Simulation summary

compound, symmetry, case, theory, remark, formation energy [eV]
YPtPdIn intermetallic, #186, "neutral native palladium interstitial (Pd_i), 32 atoms per supercell, pure elements as reference", PET-MAD-S 1.6 (machine-learned potential), -, -0.19
MgCu2P2O8, #1, "neutral native phosphorus interstitial (P_i), 26 atoms per supercell, pure elements as reference", GGA-PBEsol, -, 1.72
barium tin bismuth oxide Ba3Sn2BiO9, #164, "neutral antisite bismuth on the tin sublattice (Bi_Sn), 30 atoms per supercell, pure elements as reference", DFT-LDA, doubtful: it includes the strain energy of another functional's geometry, 2.42
tantalum cobalt carbide Ta4Co2C, #227, "neutral cobalt vacancy (V_Co), Co-rich", r2SCAN meta-GGA, -, 1.88
orthorhombic TiNiSi, Pnma, "neutral Ni-on-Si antisite, 24-atom cell, from the pure elements", DFT-LDA, doubtful: it includes the strain energy of another functional's geometry, 2.38
Zr4SnC2Se, #187, "neutral antisite selenium on the carbon sublattice (Se_C), 32 atoms per supercell, pure elements as reference", BLYP, doubtful: it includes the strain energy of another functional's geometry, 2.42
Ga5AlAs3Sb3, Pm, "neutral Ga vacancy (site 2 of 5), 24-atom cell, from the pure elements", r2SCAN meta-GGA, doubtful, 2.47
Sc5RhPd4, P4/mmm, "neutral Sc-on-Pd antisite (14-fold site), 40-atom cell, from the pure elements", BEEF-vdW, doubtful: it includes the strain energy of another functional's geometry, 2.68
orthorhombic antimony selenide, -, "neutral antimony vacancy (V_Sb), Sb-rich chemical potential, lattice site 4c, frac. coords. [0.03, 0.25, 0.17]", r2SCAN+rVV10, -, 2.21
Cu3PS4, Pmn21, "neutral P vacancy, P-rich", r2SCAN meta-GGA, -, 3.57
Ba2MgAu3Zn4 intermetallic, #115, "neutral native barium interstitial (Ba_i), 30 atoms per supercell, pure elements as reference", DFT-LDA, doubtful: it includes the strain energy of another functional's geometry, 1.70
W2Ir5Pt intermetallic, #38, "neutral tungsten vacancy (V_W) (site 1 of 2), 32 atoms per supercell, pure elements as reference", MACE-MPA-0 (machine-learned potential), -, 2.49
B1 yttrium nitride, -, "neutral nitrogen vacancy (V_N), N-rich", r2SCAN meta-GGA, -, 2.89
yttrium nickel arsenide Y5Ni2As, #69, "neutral native yttrium interstitial (Y_i), 32 atoms per supercell, pure elements as reference", r2SCAN meta-GGA, -, 3.43
YTi2Fe9 intermetallic, #166, "neutral iron vacancy (V_Fe) (12-fold site), 36 atoms per supercell, pure elements as reference", r2SCAN meta-GGA, doubtful: a label or description may not fit the structure that was computed, 1.78
Sr2Ag4SbAs3, #115, "neutral native antimony interstitial (Sb_i), 30 atoms per supercell, pure elements as reference", HSE06 hybrid DFT, doubtful: it includes the strain energy of another functional's geometry, 1.93
In4N3P, #156, "neutral indium vacancy (V_In) (site 4 of 4), 32 atoms per supercell, pure elements as reference", DFT-LDA, doubtful: it includes the strain energy of another functional's geometry, 4.81
Sc3TaNb2C6, C2/m, "neutral Nb-on-Sc antisite (site 2 of 2), 36-atom cell, from the pure elements", GGA-PBEsol, -, -0.29
wakefieldite (yttrium orthovanadate), -, "neutral yttrium vacancy (Vac_Y), Y-rich", r2SCAN meta-GGA, -, 16.15
lead ruthenium zirconium oxide PbRu2ZrO6, #146, "neutral zirconium vacancy (V_Zr), 40 atoms per supercell, pure elements as reference", PET-OMat-S (machine-learned potential), -, 5.92
cesium tin oxide Cs4SnO4, #14, "neutral oxygen vacancy (V_O), 4e site (0.08, 0.23, 0.98), under O-rich conditions", r2SCAN+rVV10, -, 3.39
Ca2AgN, Cmcm, "neutral N vacancy, 32-atom cell, from the pure elements", r2SCAN+SOC, doubtful: it includes the strain energy of another functional's geometry, 2.03
In7GaP8, F-43m, "neutral P vacancy, site 16e at 0.88 0.88 0.88, P-rich", r2SCAN+rVV10, -, 2.91
Cu2ZrSTe2, #2, "neutral tellurium vacancy (V_Te) (4-fold site), 24 atoms per supercell, pure elements as reference", HSE06 hybrid DFT, doubtful: it includes the strain energy of another functional's geometry, 3.33
Ni3Au2CuSn2 intermetallic, #6, "neutral gold vacancy (V_Au) (next to 2 Au, 6 Ni and 4 Sn), 32 atoms per supercell, pure elements as reference", GGA-PBEsol, -, 0.33
ordered PtS0.8Se1.2, #156, "neutral antisite selenium on the platinum sublattice (Se_Pt) (site 2 of 5), 60 atoms per supercell, pure elements as reference", N12, doubtful: it includes the strain energy of another functional's geometry, 1.86
Au5Ag intermetallic, #38, "neutral interstitial boron atom (B_i), Ag-rich limit, 36-atom supercell", GGA-PBEsol, doubtful, 1.22
TiCo, Pnma, "neutral Co vacancy, 32-atom cell, Co-rich", HSE06 hybrid DFT, doubtful: it includes the strain energy of another functional's geometry, 1.02
SiAs4Se8, F-43m, "neutral Si vacancy, Si-rich", r2SCAN+rVV10, -, 2.15
barium copper tin antimonide BaCuSnSb, #11, "neutral barium vacancy (V_Ba), 32 atoms per supercell, pure elements as reference", r2SCAN meta-GGA, -, 3.52
HfSTe, #11, "neutral hafnium vacancy (V_Hf), 24 atoms per supercell, pure elements as reference", r2SCAN+D3(BJ)+SOC, doubtful: it includes the strain energy of another functional's geometry, 5.23
WMo3C2, P2, "neutral C vacancy (site 4 of 4), 24-atom cell, from the pure elements", r2SCAN meta-GGA, -, 1.05